DFT results

Calculations on Cu3CeRb2F12 (Cm, monoclinic) with DFT-r2SCAN yield a calculated Eg of 0.8 eV.

With HSE06 with spin-orbit coupling where it matters, at 300 K, we obtain for orthorhombic Sr2Ge (Pnma) a HSE06 density-of-states hole mass mdh of 1.21 m₀.

Calculations on Sr2ZnZrS5 (Cmc21) (at 300 K) with DFT-r2SCAN yield a lattice thermal conductivity (kL) of 1.4 W/m-K, an isotopically pure κph of 1.4 W/m-K, a κ_lat (grain size 100 nm) of 1.1 W/m-K, a lattice heat diffusivity of 0.82 mm²/s, a constant-volume volumetric heat capacity ρc_v of 1.67 MJ/(m³ K) and a specific-heat-weighted anharmonic phonon linewidth in percent of frequency of 4.2.

With DFT-r2SCAN, we obtain for Zn2PdLa (Cmcm, orthorhombic) a Drude plasma frequency of 4.01 eV, a Fermi velocity vF (rms) of 5.23 ×10⁵ m/s, an interconnect figure of merit ρλ of 16.8 ×10⁻¹⁶ Ω m², a ħω_p,min of 3.10 eV, a maximum Drude plasma frequency of 4.74 eV and an electrical resistivity times electron mean free path (ρ·λ) for transport along the best axis of 12.5 ×10⁻¹⁶ Ω m².